Simulation summary

- hexagonal BiSeBr [P6$_3$mc]: r2SCAN+rVV10 out-of-plane distance between a layer's outermost nuclei 3.46 angstrom, monolayer strain on release from the crystal 0.0 %, basal spacing of the crystal 6.43 angstrom, shortest interlayer contact 3.80 angstrom
- rhombohedral AgCSO$_3$F$_3$ [R-3]: r2SCAN+rVV10 out-of-plane distance between a layer's outermost nuclei 8.49 angstrom, monolayer strain on release from the crystal 0.2 %, basal spacing of the crystal 10.85 angstrom, shortest interlayer contact 2.93 angstrom